Calculated properties

When FrBO2 (R-3c) is calculated with r²SCAN, the zz component of the Fr electric-field-gradient tensor in its principal axis system is -15.2 ×10²¹ V/m², the EFG asymmetry parameter η at the Fr site is 0.27, the zz component of the B electric-field-gradient tensor in its principal axis system is 2.45 ×10²¹ V/m², the EFG asymmetry parameter η at the B site is 0.75, the B NQCC (absolute value) is 2.40 MHz and the highest NQR transition frequency for B is 1.31 MHz.
We ran r²SCAN on Al2PtCoFe2Ti2 (P-4m2) and found that its zz component of the Ti electric-field-gradient tensor in its principal axis system is 0.60 ×10²¹ V/m², its EFG asymmetry parameter η at the Ti site is 0.57, its Ti NQCC (absolute value) is 3.58 MHz, its highest NQR transition frequency for Ti is 0.741 MHz, its zz component of the Co electric-field-gradient tensor in its principal axis system is 1.09 ×10²¹ V/m² and its EFG asymmetry parameter η at the Co site is 0.65.
We ran r2SCAN+U+rVV10 on CsPbMn2Cl8 (P-3) and found that its zz component of the Mn electric-field-gradient tensor in its principal axis system is -2.48 ×10²¹ V/m², its EFG asymmetry parameter η at the Mn site is 0.00, its Mn NQCC (absolute value) is 19.8 MHz and its highest NQR transition frequency for Mn is 5.94 MHz.
We ran r2SCAN+rVV10 on HgC4N2H4Br2 (Imma) and found that its zz component of the N electric-field-gradient tensor in its principal axis system is -8.38 ×10²¹ V/m², its N NQCC (absolute value) is 4.14 MHz, its highest NQR transition frequency for N is 3.29 MHz, its zz component of the Br electric-field-gradient tensor in its principal axis system is -19.7 ×10²¹ V/m² and its EFG asymmetry parameter η at the Br site is 0.24.
We ran r²SCAN on Sn4RhY2 (Amm2) and found that its zz component of the Rh electric-field-gradient tensor in its principal axis system is -0.95 ×10²¹ V/m² and its EFG asymmetry parameter η at the Rh site is 0.95.
When Al3NiZr2 (R-3m) is calculated with r²SCAN, the zz component of the Zr electric-field-gradient tensor in its principal axis system is -2.09 ×10²¹ V/m², the EFG asymmetry parameter η at the Zr site is 0.00, the Zr NQCC (absolute value) is 8.90 MHz, the highest NQR transition frequency for Zr is 2.67 MHz, the zz component of the Ni electric-field-gradient tensor in its principal axis system is 1.85 ×10²¹ V/m² and the EFG asymmetry parameter η at the Ni site is 0.00.
We ran r²SCAN on DyCuS2 (Pnma) and found that its zz component of the Cu electric-field-gradient tensor in its principal axis system is -2.98 ×10²¹ V/m², its EFG asymmetry parameter η at the Cu site is 0.02, its Cu NQCC (absolute value) is 15.9 MHz and its highest NQR transition frequency for Cu is 7.93 MHz.
We ran r²SCAN on Ir3Cr (Pmmn) and found that its zz component of the Cr electric-field-gradient tensor in its principal axis system is -0.18 ×10²¹ V/m², its EFG asymmetry parameter η at the Cr site is 0.22, its Cr NQCC (absolute value) is 0.661 MHz and its highest NQR transition frequency for Cr is 0.333 MHz.